Computed values

orthorhombic Ti-Cu compound Ti$_2$Cu (space group Fmmm) was studied in DFT (PBEsol), where its cell volume equals 178.0 Å³ and its number of formula units Z equals 4. Within GFN1-xTB (tight binding), hexagonal tin carbide SnC$_{11}$ (space group P$\bar{6}$m2) is found to have a unit-cell volume of 133.1 Å³ and a number of atoms in the cell of 12. Within r2SCAN meta-GGA, PdNi6Ag3Sn2 (space group P-3m1) is found to have a volume of the conventional unit cell (Z = 1) of 167.7 Å³. Within MACE-MPA-0 (machine-learned potential), La3AgSnS7 (space group P63, hexagonal) is found to have a cell volume of 579.0 Å³, a number of atoms in the cell of 24 and a volume per atom of 24.12 Å³. scheelite strontium tungstate (space group I4$_1$/a) was studied in PET-MAD-S 1.6 (machine-learned potential), where its conventional cell volume equals 351.3 Å³, its number of atoms in the cell equals 24 and its volume per atom equals 14.64 Å³. monoclinic hafnium zirconium molybdenum sulfide HfZrMo$_2$S$_8$ (space group Pm) was studied in GFN1-xTB (tight binding) (remark: doubtful: it relaxed to a cell whose proportions differ from the given one's by over 8%), where its unit cell volume equals 232.6 Å³, its number of formula units Z equals 1 and its volume per atom equals 19.39 Å³. Within rVV10, SmScO3 (space group Pnma) is found to have a unit cell volume (Z = 4) of 261.0 Å³. Within HSE06 hybrid DFT, trigonal Ni-Cu compound NiCu$_2$ (space group P$\bar{3}$m1) is found to have a volume of the unit cell (3 atoms) of 34.03 Å³. Within r2SCAN meta-GGA, orthorhombic calcium metaniobate (space group Pbcn) is found to have a volume of the unit cell (Z = 4) of 452.9 Å³. Within N12, monoclinic Sn$_4$PbGeS$_2$Te$_4$ (space group Cm) is found to have a cell volume V of 706.1 Å³ and a number of formula units Z of 2. Within HSE06 hybrid DFT, rhombohedral indium aluminum oxide InAlO$_3$ (space group R3c) is found to have a unit-cell volume (hexagonal axes) of 304.2 Å³ and a number of formula units Z of 6. monoclinic Mg$_2$Cu$_2$SbAs (space group Pm) was studied in r2SCAN meta-GGA, where its cell volume (24 atoms) equals 439.9 Å³. Within SevenNet-l3i5+D3(BJ) (machine-learned potential), orthorhombic CClN (space group Pmmn) (remark: doubtful: it relaxed to a cell whose proportions differ from the given one's by over 8%) is found to have a unit cell volume (6 atoms) of 113.4 Å³. monoclinic Ga$_3$Al$_6$Sb$_5$As$_4$ (space group C2) was studied in r2SCAN+rVV10, where its volume of the conventional unit cell (36 atoms) equals 934.2 Å³. Within r2SCAN meta-GGA, hexagonal potassium zinc arsenide KZnAs (space group P6$_3$/mmc) is found to have a unit cell volume of 157.3 Å³ and a number of atoms in the cell of 6. NbMoS4 (space group C2/m) was studied in PBE+D3(BJ), where its conventional cell volume equals 429.5 Å³, its number of atoms in the cell equals 24 and its volume per atom equals 17.89 Å³. Within HISS, monoclinic Hf$_6$Al$_3$C$_2$N (space group C2/m) is found to have a volume of the unit cell (Z = 2) of 387.6 Å³ and a volume per atom of 16.15 Å³. hexagonal tungsten aluminum carbide W$_3$AlC$_2$ (space group P6$_3$/mmc) was studied in PET-OMat-S (machine-learned potential), where its unit-cell volume (Z = 2) equals 150.1 Å³ and its volume per atom equals 12.51 Å³. Within MACE-MPA-0 (machine-learned potential), Li2MnO2 (space group P-3m1) is found to have a unit-cell volume (5 atoms) of 48.40 Å³ and a volume per atom of 9.680 Å³. monoclinic Cd$_3$Sc$_3$P$_3$SeS$_2$ (space group Cm) was studied in DFT (PBEsol), where its cell volume V equals 609.2 Å³ and its number of formula units Z equals 2. NbFeAl (space group Amm2) was studied in r2SCAN meta-GGA, where its conventional cell volume (24 atoms) equals 348.5 Å³. Within r2SCAN+rVV10, monoclinic Sr$_2$CaSnSe$_2$S$_2$ (space group Cm) is found to have a unit cell volume of 435.8 Å³ and a number of atoms in the cell of 16. Within r2SCAN meta-GGA, monoclinic iron zinc gallium germanide FeZnGaGe (space group P2$_1$/c) is found to have a unit cell volume (16 atoms) of 247.8 Å³ and a volume per atom of 15.49 Å³. Within DFT (PBEsol), orthorhombic Gd-Ni-Zn compound Gd$_2$NiZn$_3$ (space group Pmm2) is found to have a conventional cell volume (Z = 1) of 113.5 Å³. Within DFT (PBEsol), tetragonal silver lanthanum tantalum oxide AgLaTa$_2$O$_7$ (space group P4/mmm) is found to have a volume of the unit cell (Z = 1) of 159.6 Å³ and a volume per atom of 14.51 Å³. orthorhombic Ge$_2$SSe (space group Pmc2$_1$) was studied in rev-vdW-DF2, where its volume of the unit cell equals 177.6 Å³ and its number of formula units Z equals 2. trigonal WMoS$_3$Te (space group P3m1) was studied in rev-vdW-DF2, where its unit cell volume (6 atoms) equals 117.3 Å³. Within r2SCAN meta-GGA, In3GaN2As2 (space group P3m1) is found to have a volume of the conventional unit cell of 161.2 Å³, a number of atoms in the cell of 8 and a volume per atom of 20.16 Å³. Within DFT (PBEsol), trigonal Ru-Co-Ni compound RuCo$_3$Ni$_2$ (space group P3m1) is found to have a conventional cell volume of 66.06 Å³ and a number of formula units Z of 1. tetragonal AuAlI$_4$Br$_2$ (space group I4/mcm) was studied in r2SCAN+rVV10, where its volume of the conventional unit cell equals 1037 Å³, its number of formula units Z equals 4 and its volume per atom equals 32.41 Å³. orthorhombic iron nickel boride FeNiB$_2$ (space group Pmn2$_1$) was studied in SevenNet-0 (machine-learned potential), where its conventional cell volume equals 64.22 Å³ and its number of formula units Z equals 2. cubic Pd-Sn compound PdSn (space group P2$_1$3) was studied in r2SCAN meta-GGA, where its unit cell volume (8 atoms) equals 149.8 Å³.